## Ca2Ir3Si (space group #166)
r²SCAN results
E_above_hull: 59 meV atom⁻¹
E_coh: 5.73 eV atom⁻¹
electronic DOS g(E_F): 0.56 per eV per atom
γ_bare: 7.92 mJ/(mol K²)
density: 11.02 g/cc
formation energy E_f calculated with spin–orbit coupling (SOC): -0.679 eV atom⁻¹

## Ta5Mn4Ni (space group #123)
PBEsol+DMFT results
electronic specific-heat coefficient γ: 17.01 mJ/(mol K²)

## Y2Pt3ZnSi4 (space group P-4m2)
r²SCAN results
E_above_hull: 0.0 meV atom⁻¹
E_coh: 5.58 eV atom⁻¹
electronic DOS g(E_F): 0.27 per eV per atom
γ_bare: 6.4 mJ/(mol K²)
density: 9.13 g/cc
formation energy E_f calculated with spin–orbit coupling (SOC): -1.036 eV atom⁻¹

## SrAgSb2 (space group #62)
r2SCAN+rVV10 results
E_above_hull: 62 meV atom⁻¹
E_coh: 3.27 eV atom⁻¹
electronic DOS g(E_F): 0.53 per eV per atom
γ_bare: 4.96 mJ/(mol K²)
density: 6.53 g/cc
formation energy E_f calculated with spin–orbit coupling (SOC): -0.596 eV atom⁻¹

## Ti3N2O (space group #12), lattice fixed to that of Ti3C2O
PBEsol+DMFT results
electronic specific-heat coefficient γ: 9.552 mJ/(mol K²)

## Ni5SbTe2 (space group I4/mmm)
PBEsol+DMFT results
electronic specific-heat coefficient γ: 18.592 mJ/(mol K²)

## Sn3TeSe6 (space group #11)
r2SCAN+rVV10 results
E_above_hull: 119 meV atom⁻¹
E_coh: 3.19 eV atom⁻¹
electronic DOS g(E_F): 0.009 per eV per atom
γ_bare: 0.2 mJ/(mol K²)
density: 5.63 g/cc
formation energy E_f calculated with spin–orbit coupling (SOC): -0.273 eV atom⁻¹

## Ca6AuSb2 (space group P-62m)
r2SCAN+rVV10 results
E_above_hull: 19 meV atom⁻¹
E_coh: 3.42 eV atom⁻¹
electronic DOS g(E_F): 0.14 per eV per atom
γ_bare: 2.88 mJ/(mol K²)
density: 4.19 g/cc
formation energy E_f calculated with spin–orbit coupling (SOC): -0.908 eV atom⁻¹

## Fe3Pt (space group #47)
r²SCAN results
E_above_hull: 31 meV atom⁻¹
E_coh: 5.09 eV atom⁻¹
electronic DOS g(E_F): 0.54 per eV per atom
γ_bare: 5.12 mJ/(mol K²)
density: 11.61 g/cc
formation energy E_f calculated with spin–orbit coupling (SOC): -0.170 eV atom⁻¹

## Nb2Sn (space group #139)
PBEsol+DMFT results
electronic specific-heat coefficient γ: 3.864 mJ/(mol K²)

## FePd3Pt2 (space group #65)
r²SCAN results
E_above_hull: 0.0 meV atom⁻¹
E_coh: 4.91 eV atom⁻¹
electronic DOS g(E_F): 0.71 per eV per atom
γ_bare: 9.96 mJ/(mol K²)
density: 14.45 g/cc
formation energy E_f calculated with spin–orbit coupling (SOC): -0.180 eV atom⁻¹

## a-(ZnO)0.611(In2O3)0.198(MgO)0.192
r2SCAN+rVV10 results
remark: a learned potential made the glass
vibrational entropy at 300 K: 2.68 k_B per atom
zero-point energy: 59.9 meV atom⁻¹

## TiTa3B8 (space group #191)
first-order quasi-harmonic phonons in HSE06 (with r2SCAN's k-mesh correction) results
α_L (directional avg., 300 K, HSE06): 5.9 ×10⁻⁶ K⁻¹
linear expansion coefficient α averaged over 300–1000 K with the HSE06 hybrid functional: 7.55 ×10⁻⁶ K⁻¹
HSE06-calculated mean Grüneisen constant at 300 K: 1.78
HSE06 thermal pressure coefficient at 300 K: 5.29 MPa/K
Reuss bound on the bulk modulus at 300 K calculated with the HSE06 hybrid functional: 297.4 GPa
specific heat at constant pressure at 300 K calculated with HSE06: 194 J/(mol K)

## Ru3AlNi2 (space group #156)
PBEsol+DMFT results
electronic specific-heat coefficient γ: 13.398 mJ/(mol K²)

## Hf3NbCN3 (space group #47)
PBEsol+DMFT results
electronic specific-heat coefficient γ: 6.152 mJ/(mol K²)

## Ce2CrIrP2O2 (space group P-4m2)
r²SCAN results
E_above_hull: 0.0 meV atom⁻¹
E_coh: 6.04 eV atom⁻¹
electronic DOS g(E_F): 0.69 per eV per atom
γ_bare: 12.88 mJ/(mol K²)
density: 7.92 g/cc
formation energy E_f calculated with spin–orbit coupling (SOC): -2.164 eV atom⁻¹